Calculations on the lanthanum indium oxide LaInO$_3$ (P6$_3$/mmc) with r²SCAN yield a Froehlich coupling parameter of the electron polaron of 1.92, an E$_b$ (electron polaron) of 106 meV, a polaron mass for electrons of 0.58 m₀ and a mean polar LO phonon energy of 54 meV.

With r2SCAN+U+rVV10, we obtain for the potassium copper cobalt bromide KCuCoBr$_5$ (C2/c) a net magnetic moment μ of 0.00 μ_B/atom.

Calculations on the titanium cobalt iridium germanide TiCoIrGe (I-4m2) with r²SCAN yield a Fermi-level DOS projected onto Ti 3d orbitals (per eV per Ti atom) of 0.18, a Fermi-level DOS projected onto Co 3d orbitals (per eV per Co atom) of 0.24, a Fermi-level DOS projected onto Ir 5d orbitals (per eV per Ir atom) of 0.068, a Fermi-level DOS projected onto Ge 4s orbitals (per eV per Ge atom) of 0.003 and a Fermi-level DOS projected onto Ge 4p orbitals (per eV per Ge atom) of 0.070.

With HSE, we obtain for interstitial H in GaAl3As4 (P-43m) a transition level ε(-1/+1) measured from the VBM of 1.08 eV and a transition level ε(-1/+1) measured down from the CBM of 0.82 eV.

With r²SCAN, we obtain for the molybdenum nickel boride MoNiB$_2$ (Pnma) a ΔH$_f$ of -0.39 eV/atom.

With B3LYP, we obtain for H-phase AlTi$_2$N a volume per atom of 13.2 Å^3/atom.

With r2SCAN shifted to the HSE06 gap, we obtain for BaCa3Ge2 (Pmc21) a n (E ∥ a, λ = 589 nm) of 3.94, a refractive index at 589 nm for light polarized along b of 4.27 and a refractive index along the c axis at 589 nm of 4.79.

Calculations on intermetallic AgAu$_3$Sn (Cmcm) with r²SCAN yield a volume-specific absorption cross-section σ$_{abs}$/V of a small sphere in H₂O (400–700 nm) of 16 μm²/μm³ and a volume-specific absorption cross-section σ$_{abs}$/V of a small sphere in H₂O (700–1350 nm) of 3.1 μm²/μm³.

With r²SCAN, we obtain for PtCu4Au2 (I4/mmm) an imaginary part of the interband dielectric function at 3 eV of 8.0 and an imaginary part of the interband dielectric function at 5 eV of 5.5.

With r²SCAN, we obtain for Ti3Mo2Ir (Cmmm) a volume per atom of 15.3 Å^3/atom.

With M06-SX, we obtain for β-Nb2C (P-31m) a density of electronic states g(E) within roughly 0.4 eV on either side of the Fermi level of 0.254 states/eV per atom.

With r²SCAN, we obtain for the thulium titanium germanide TmTiGe (P4/nmm) a Ge NQCC (absolute value) of 6.28 MHz and a max. NQR freq. (Ge) of 1.05 MHz.